Computed values

At the r2SCAN level, YPd8Cu4 in No. 139 shows an energy of formation of -0.3 eV/atom.

According to MACE-MPA-0 (machine-learned potential), Na2TiWN4 in No. 82 has an energy of formation of -0.8 eV/atom.

According to PBEsol, Ru3PtAl4 in R-3m has an energy of formation of -0.8 eV/atom.

According to r²SCAN+rVV10, a random alloy of Ba3Bi0.75Sb0.25N in P63/mmc has an energy of formation of -1.1 eV/atom.

At the HSE06 level, MnZn4 in No. 229 (remark: not the ground state) shows an energy of formation of 0.3 eV/atom.

At the PBEsol level, MnGa2 in P4/mmm shows an energy of formation of -0.1 eV/atom.

At the r²SCAN+U+rVV10 level, (H3O)FeMo2O8·2H2O in No. 1 shows an energy of formation of -1.4 eV/atom.

According to PET-MAD-S 1.6 (machine-learned potential), Al5As4Sb in I-4 has an energy of formation of -0.5 eV/atom.

According to r2SCAN, Rb3AgPd2F9 in No. 164 has an energy of formation of -2.1 eV/atom.

According to r2SCAN, CeThPu2P4 in P2/m has an energy of formation of -1.7 eV/atom.

At the revPBE+D3 level, monoclinic chromium(III) chloride (remark: D3 may have made this false) shows an energy of formation of -1.3 eV/atom. As measured, it has a formation enthalpy of -570.3 kJ/mol (monoclinic, 298 K).

At the r2SCAN level, Y2Ni3AgGe4 in No. 115 shows an energy of formation of -0.6 eV/atom.

According to r²SCAN+U, KMn2O(HPO4)(PO4) in No. 11 has an energy of formation of -2.3 eV/atom.

At the LDA level, Tl2SnPbS3 in No. 8 shows an energy of formation of -0.5 eV/atom.

According to r²SCAN+rVV10, Ge2Sb2Se5 in No. 160 has an energy of formation of -0.2 eV/atom.

According to r2SCAN, V3W2Mo3 in No. 71 has an energy of formation of -0.1 eV/atom.